Computed values

DFT-r2SCAN gives TiVC in Pnma an elastic constant (C44) of 138 GPa, an elastic constant (C55) of 38.7 GPa and an elastic constant (C66) of 161 GPa.

DFT-r2SCAN predicts that ScTiIn2 in P4/mmm has an elastic constant (C11) of 134 GPa, an elastic constant (C12) of 61.5 GPa, an elastic constant (C13) of 49.5 GPa, an elastic constant (C33) of 150 GPa, an elastic constant (C44) of 68.1 GPa and an elastic constant (C66) of 68.6 GPa.

r2SCAN+rVV10 gives Ba2SrSnO in Imma an elastic constant (C44) of 37.1 GPa, an elastic constant (C55) of 31.1 GPa and an elastic constant (C66) of 37.8 GPa.

r2SCAN+rVV10 predicts that Ba2RhBi6 in P-3m1 has an elastic constant (C11) of 58.8 GPa, an elastic constant (C12) of 33.7 GPa, an elastic constant (C13) of 41.6 GPa, an elastic constant (C33) of 75.5 GPa, an elastic constant (C44) of 11.6 GPa and an elastic constant (C14) of 3.3 GPa.

r2SCAN+U gives Ba2MnB6O12 in R-3 an elastic constant (C15) of 3.6 GPa.

DFT-r2SCAN gives Ti2PdGe2 in C2/m an elastic constant (C11) of 198 GPa, an elastic constant (C12) of 137 GPa, an elastic constant (C13) of 97.5 GPa, an elastic constant (C22) of 187 GPa, an elastic constant (C23) of 131 GPa and an elastic constant (C33) of 219 GPa.

DFT-r2SCAN gives ScIn2Ga in P4/mmm an elastic constant (C11) of 121 GPa, an elastic constant (C12) of 47.2 GPa, an elastic constant (C13) of 48.0 GPa, an elastic constant (C33) of 102 GPa, an elastic constant (C44) of 23.0 GPa and an elastic constant (C66) of 28.1 GPa.

DFT-r2SCAN gives SrYZn10 in Pmmm an elastic constant (C11) of 169 GPa, an elastic constant (C12) of 44.2 GPa, an elastic constant (C13) of 44.5 GPa, an elastic constant (C22) of 122 GPa, an elastic constant (C23) of 52.3 GPa and an elastic constant (C33) of 125 GPa.